formula & symmetry & method & result \\
\hline
C16H24Cl4CuN2 & C2, no. 5 & r2SCAN+D3(BJ) & cell volume V 987.6 Å³; number of formula units Z 2 \\
SrAl2SnO6 & R32, no. 155 & GGA-PBEsol & unit cell volume (hexagonal axes, 30 atoms) 313.5 Å³ \\
K2LaTh5O11N & Pm, no. 6 & HSE & volume of the unit cell (Z = 1) 326.8 Å³ \\
V4Pd & Fmmm, no. 69 & vdW-DF3-opt2 & unit cell volume (Z = 4) 269.4 Å³ \\
SnIn2 & Fm-3m, no. 225 & r²SCAN & volume of the unit cell 369.2 Å³; number of atoms in the cell 12 \\
Hf3TiO2N4 & Ibca & r²SCAN & cell volume (80 atoms) 968.0 Å³ \\
ordered Hf0.5Zr1.5Sb & P-4m2, no. 115 & GGA-PBEsol & cell volume V 130.8 Å³; number of atoms in the cell 6 \\
antifluorite dipotassium oxide & - & r²SCAN & conventional cell volume 258.8 Å³; number of atoms in the cell 12 \\